{"formula": "Ta3NiB3", "sg": "No. 63", "xc": "DFT-r2SCAN", "volume of the conventional unit cell (28 atoms) [Å³]": 310.0}
{"formula": "SrY2S4", "sg": "Pnma", "xc": "DFT-r2SCAN", "volume of the unit cell (28 atoms) [Å³]": 689.4}
{"formula": "AuCu", "sg": "No. 141", "xc": "EAM (force field)", "unit cell volume (8 atoms) [Å³]": 116.2}
{"formula": "Au6Ag2In", "sg": "No. 12", "xc": "PET-OMAD-S (machine-learned potential)", "unit cell volume [Å³]": 310.5, "number of formula units Z": 2, "volume per atom [Å³]": 17.25}
{"formula": "La3Au3As4", "sg": "P-3m1", "xc": "r2SCAN+rVV10", "volume of the conventional unit cell [Å³]": 261.1, "number of atoms in the cell": 10}
{"formula": "Ru3Al2Sn", "sg": "No. 164", "xc": "DFT-PBEsol", "unit-cell volume [Å³]": 85.29, "number of atoms in the cell": 6}
{"formula": "Se2F", "sg": "No. 12", "xc": "r2SCAN+D3(BJ)", "volume of the unit cell (Z = 4) [Å³]": 226.0}
{"formula": "NdVGa3", "sg": "No. 194", "xc": "DFT-PBE", "cell volume V [Å³]": 195.1, "number of formula units Z": 2}
{"formula": "C11H12O7S", "sg": "No. 11", "xc": "r2SCAN+rVV10", "cell volume V (62 atoms) [Å³]": 589.0, "volume per atom [Å³]": 9.500}
{"formula": "NbMoAs2", "sg": "No. 44", "xc": "r2SCAN-L", "unit cell volume (8 atoms) [Å³]": 136.4}
{"formula": "Hf2IrCuSn2", "sg": "No. 115", "xc": "DFT-r2SCAN", "unit-cell volume (Z = 1) [Å³]": 122.3, "volume per atom [Å³]": 20.39}
{"formula": "ScRhPtIn", "sg": "No. 119", "xc": "DFT-r2SCAN", "unit-cell volume (Z = 2) [Å³]": 134.5}
{"formula": "Li4Tl3GaSe8", "sg": "No. 160", "xc": "DFT-PBE", "conventional cell volume (hexagonal axes) [Å³]": 1300, "number of formula units Z": 3, "volume per atom [Å³]": 27.08}
{"formula": "quadruple perovskite YCr4Cu3O12", "xc": "SevenNet-l3i5 (machine-learned potential)", "unit cell volume [Å³]": 404.8, "number of atoms in the cell": 40}
{"formula": "K4HgAsP", "sg": "No. 160", "xc": "DFT-r2SCAN", "unit cell volume (hexagonal axes) [Å³]": 775.8, "number of formula units Z": 3, "volume per atom [Å³]": 36.94}
{"formula": "TaV3Pd4", "sg": "No. 107", "xc": "DFT-r2SCAN", "unit-cell volume (Z = 2) [Å³]": 236.8}
{"formula": "magnesium silicon nitride", "sg": "No. 160", "xc": "DFT-r2SCAN", "unit cell volume (hexagonal axes) [Å³]": 129.5, "number of atoms in the cell": 12, "volume per atom [Å³]": 10.79}
{"formula": "TlAuS", "sg": "Cmce", "xc": "DFT-r2SCAN", "unit-cell volume (Z = 8) [Å³]": 624.7}
{"formula": "SrPd2GeP", "sg": "No. 107", "xc": "DFT-HSE06", "unit-cell volume (Z = 2) [Å³]": 186.4}
{"formula": "CaMnGe2O6", "sg": "C2/c", "xc": "DFT-r2SCAN", "volume of the unit cell [Å³]": 494.4, "number of formula units Z": 4, "volume per atom [Å³]": 12.36}
{"formula": "Mn6GaSnC2", "sg": "No. 123", "xc": "SevenNet-0 (machine-learned potential)", "volume of the conventional unit cell (Z = 1) [Å³]": 115.7}
{"formula": "CaWO4", "sg": "I41/a", "xc": "PET-OMAD-S (machine-learned potential)", "unit-cell volume [Å³]": 307.3, "number of atoms in the cell": 24}
{"formula": "titanium nitride", "sg": "No. 160", "xc": "CHGNet 0.3.0 (machine-learned potential)", "cell volume V (hexagonal axes, 12 atoms) [Å³]": 116.9, "volume per atom [Å³]": 9.745}
{"formula": "AcAsSe", "sg": "P21/m", "xc": "r2SCAN+rVV10", "volume of the unit cell [Å³]": 338.2, "number of formula units Z": 4}
{"formula": "La2Co4SbAs3", "sg": "No. 38", "xc": "DFT-r2SCAN", "unit cell volume [Å³]": 360.6, "number of atoms in the cell": 20, "volume per atom [Å³]": 18.03}
{"formula": "MnCoPtAu", "sg": "No. 47", "xc": "PET-OMat-S (machine-learned potential)", "remark": "not the ground state", "unit cell volume [Å³]": 116.5, "number of atoms in the cell": 8}
{"formula": "L12 ScPt3", "sg": "Pm-3m", "xc": "revTPSS", "conventional cell volume [Å³]": 61.84, "number of formula units Z": 1, "volume per atom [Å³]": 15.46}
{"formula": "GaScIn2N4", "sg": "No. 8", "xc": "PET-OMAD-S (machine-learned potential)", "unit cell volume [Å³]": 183.7, "number of atoms in the cell": 16}
{"formula": "TiTaGe2", "sg": "No. 166", "xc": "DFT-PBEsol", "conventional cell volume (hexagonal axes) [Å³]": 205.9, "number of formula units Z": 3}
{"formula": "Rb4MnBi2", "sg": "No. 20", "xc": "DFT-PBE", "cell volume V (Z = 4) [Å³]": 1355, "volume per atom [Å³]": 48.40}
{"formula": "Sc5Hg2B8", "sg": "No. 166", "xc": "DFT-r2SCAN", "volume of the conventional unit cell (hexagonal axes) [Å³]": 557.6, "number of formula units Z": 3}
{"formula": "Mn2Ga", "sg": "P6/mmm", "xc": "DFT-PBE", "unit cell volume (3 atoms) [Å³]": 39.33}